Ba₂HfZrN₄ (space group P4mm) by HSE06 => calculated band gap 2.18 eV